First-principles data

| Compound | Symmetry | Method | λ_e-ph |
|---|---|---|---|
| Zr3Co3Ga | Cmcm | linear response in PBEsol | 0.48 |